First-principles data

Task: estimate the r2SCAN+rVV10 result for triclinic ScInHfS5 in P-1.
Answer: volume of the conventional unit cell 727.4 Å³, number of formula units Z 4 and volume per atom 22.73 Å³

Task: estimate the r²SCAN result for orthorhombic Mg4La2PtPd in Amm2.
Answer: unit cell volume 377.9 Å³, number of atoms in the cell 16 and volume per atom 23.62 Å³